Computed values

compound, symmetry, system, functional, remark, γ_surf [J/m^2]
Zr3IrGa5, P-62m, "(10-10) surface, 11.5 Å film", PET-OMat-S (machine-learned potential), -, 1.36
SrFeTeO6(132) surface, No. 5, -, DFT (r2SCAN), may be polar, 1.11
LiTbSe2, R-3m, (10-14) surface, DFT (r2SCAN), -, 0.45
TaWSi4(103) surface, No. 123, -, DFT (r2SCAN), -, 2.34
NaErCl4(001) surface, No. 13, 10.2 Å slab, PBEsol+SOC, -, 0.30
NiGe2(011) surface, No. 58, spin-restricted, DFT (r2SCAN), -, 0.92
Ag3PS4(010) surface, No. 31, -, r2SCAN+rVV10, -, 0.32
Hf2C, P-3m1, (01-12) surface, DFT (r2SCAN), -, 2.01
Cu2ThTi2O7(100) surface, No. 63, -, DFT (r2SCAN), -, 0.67
Ga2SiTe(101) surface, No. 122, -, r2SCAN+rVV10, -, 0.84
Fe8Al2Si, C2/m, "(001) surface, 5.3 Å film", hybrid DFT (HSE06), doubtful: it includes the strain energy of another functional's geometry, 1.74
Rb3Cr(OH)6, R-3c, "(01-12) surface, ending in half a plane of Rb over H", r2SCAN+U, -, 0.24
NiRhAs(111) surface, No. 129, spin-restricted, r2SCAN+rVV10, -, 1.70
La32CTe23, I-4, (001) surface, r2SCAN+rVV10, -, 0.91
Ac4OsCI2(0001) surface, No. 164, -, DFT (r2SCAN), -, 0.30